Computed values

At the r2SCAN meta-GGA level, Zr3Rh2Pd in P4/mmm shows a states at the Fermi level per eV per atom of its element (Zr 4d) of 1.01, a states at the Fermi level per eV per atom of its element (Rh 4d) of 0.66 and a states at the Fermi level per eV per atom of its element (Pd 4d) of 0.33.

According to TM, CsInAs in C2/m has a volume of 34.7 Å³/atom.

At the r2SCAN meta-GGA level, CrCoGa2 in P21/c shows a computed band gap of 0.00 eV.

According to r2SCAN+rVV10, a-SbSeS (atomic ratio Sb:Se:S = 30:41:29) (remark: a learned potential made the glass; this method failed its lab check; its conductivities tend to be low) has a Allen-Feldman thermal conductivity at 300 K of 0.157 W/(m K) and a thermal diffusivity at 300 K of 0.115 mm²/s.

At the r2SCAN+rVV10 level, AgH2I3 in P-1 shows a volume of 28.7 Å³/atom.

At the the Boltzmann equation for a metal (r2SCAN, scaled by Ziman's formula, with PBEsol's spin-orbit correction) level, Y2InSn3 in Amm2 (spin-orbit: if heavy) shows a phonon-limited resistivity at 77 K by Ziman's formula in r2SCAN, with any correction for spin-orbit coupling of 6.27 μΩ cm.

At the r2SCAN meta-GGA level, ThCr2Si2-type BaRh2As2 in I4/mmm shows a bulk modulus of 82 GPa.

At the r2SCAN meta-GGA level, the (0 0 1) surface of aluminum tantalate in C2/m shows a surface ionization energy of 7.16 eV.

According to PBEsol+DMFT at 600 K with a fixed double counting, Ti3Cr3GaGe2 in Pnma has a magnetic ions' share of the states at the poorer edge of the gap by DMFT, taken as 0 if there is no gap or a wide band sets it of 0.00 %.

At the r2SCAN meta-GGA level, MnFeN2 in I-42d shows a plasma frequency of 1.87 eV, a rms Fermi velocity of 1.97 ×10⁵ m/s, a resistivity times mean free path of 29.3 ×10⁻¹⁶ Ω m², a lowest plasma frequency of 1.83 eV, a highest plasma frequency of 1.95 eV and a resistivity times mean free path along best axis of 27.2 ×10⁻¹⁶ Ω m².

At the r2SCAN meta-GGA level, Ca2ScTaO6 in P2_1/m (for T = 600 K) shows a lattice thermal conductivity (a) of 2.3 W/(m K), a lattice thermal conductivity (b) of 2.8 W/(m K) and a lattice thermal conductivity (c) of 2.2 W/(m K).

At the r2SCAN meta-GGA level, a Se_S center (site 4 of 5) in Hf2TaS5Te in P3m1 (1 out of 20) shows a density of states within about 0.4 eV of the Fermi level of 0.322 states/eV per atom.

At the r2SCAN+rVV10 level, Cs2Zr7CI18 in R-3 shows an electron density of states mass of 4.9 m_e, an effective density of conduction states at 300 K of 2.7e+20 per cm³, a distance to the next conduction band of 0.00 eV, a hole mass of 4.4 m_e, a hole density of states mass of 4.3 m_e and an effective density of valence states at 300 K of 2.2e+20 per cm³.

According to SevenNet-l3i5 (machine-learned potential), the (1 1 0) surface of NbMnRuIr in F-43m (d_slab = 6.5 Å) has a surface energy of 2.11 J/m2.

At the r2SCAN meta-GGA level, TiMoGe4 in Cmmm shows an absorption of a small sphere in water (400 to 700 nm) of 9.7 μm²/μm³ and an absorption of a small sphere in water (700 to 1350 nm) of 3.9 μm²/μm³.

According to DFT (PBEsol), MgCuO2 in Cmme has an energy of formation of -1.65 eV/atom.

At the r2SCAN meta-GGA level, YRh6As4 in P-6m2 shows a mean interband ε2 from 800 to 2500 nm of 24.

At the r2SCAN meta-GGA level, MgHf4InN2 in P-6m2 shows a volume of 17.0 Å³/atom.

According to r2SCAN meta-GGA, YPdAgIn in F-43m has a reflectance (450 nm) of 27 %, a reflectance (550 nm) of 56 %, a reflectance (633 nm) of 66 % and a reflectance (650 nm) of 68 %.

According to r2SCAN meta-GGA, the (1 0 0) surface of Ti2Mn4AlSi in P4/mmm has a surface energy of 1.79 J/m2.

At the r2SCAN meta-GGA level, MnRh2Al8 in Immm shows an elastic constant (C11) of 235 GPa, an elastic constant (C12) of 81.8 GPa, an elastic constant (C13) of 117 GPa, an elastic constant (C22) of 175 GPa, an elastic constant (C23) of 106 GPa and an elastic constant (C33) of 170 GPa.

At the MS0 level, Mg2YFe2 in I4/mmm shows a density of states within about 0.2 eV of the Fermi level of 0.595 states/eV per atom, a spin polarisation near the Fermi level of -17.97 % and a largest spin moment on one atom of 2.252 μB.

At the r2SCAN meta-GGA level, Na3Ag3ZnF8 in R-3m shows a mean electron mass of 0.60 m_e.

According to r2SCAN meta-GGA, BaSi6N8 in Imm2 (for T = 300 K) has a cubic forces at classical thermal displacements percent of harmonic of 12, a four phonon percent of heat carrying phonons scattering of 6 and a tunnelling percent of conductivity of 1.